P21/m HfSe3(001) on F-43m BAs(110) by r2SCAN+rVV10 with HSE06 band edges → valence band offset (HfSe3 relative to BAs) -0.296 eV, conduction band offset (HfSe3 relative to BAs) -1.22 eV
Ia-3 Ho2O3(110) on Fd-3m Si(110) by r2SCAN+rVV10 with HSE06 band edges (remark: 4f levels left out) → valence band offset (Ho2O3 relative to Si) -3.80 eV, conduction band offset (Ho2O3 relative to Si) 0.623 eV
antifluorite K2Te (111)/monoclinic LuNbO4 (110) heterojunction by r2SCAN+rVV10 with HSE06 band edges → valence band offset (K2Te relative to LuNbO4) 1.41 eV, conduction band offset (K2Te relative to LuNbO4) -1.01 eV
layered perovskite Ca3Ti2O7 (100)/stannite-type Ag2ZnSnS4 (001) heterojunction by r2SCAN+rVV10 with HSE06 band edges → valence band offset (Ca3Ti2O7 relative to Ag2ZnSnS4) -1.15 eV, conduction band offset (Ca3Ti2O7 relative to Ag2ZnSnS4) 1.56 eV